Simulation summary

Within r2SCAN meta-GGA, NZP-type BaTi4(PO4)6 is found to have an energy above the ground-state hull of 0.0 meV atom⁻¹, an atomisation energy per atom of 5.98 eV atom⁻¹ and a volumetric mass density of 3.23 g/cm³.

Within r2SCAN meta-GGA, LaYO2Se (P2_1/m) (temperature: 600 K) is found to have a lattice contribution to the thermal conductivity along a within one grain of size 100 nm of 1.4 W/(m K), a single-grain lattice thermal conductivity κl (b axis, 100 nm grain) of 3.6 W/(m K) and an intragrain lattice thermal conductivity along c for a grain size of 100 nm of 2.1 W/(m K).